Crystal	Symmetry	System	Functional	Result
HfPd₃Zn₂	P3̄m1, No. 164	-	r2SCAN	colour parameter L* 73; a* value 11; b* 10; C* 15
HfVN₂	Pmmn, No. 59	constrained to the HfTiN₂ lattice	PBEsol	density of states within about 0.2 eV of the Fermi energy 0.642 states/eV per atom
CuY₂PSe₂	I4̄m2, No. 119	-	LDA	minimum optical phonon frequency ω_min at the Γ point (imaginary modes negative) 10.33 cm-1
NpF5	C2/c	-	HSE06	calculated band gap 3.6 eV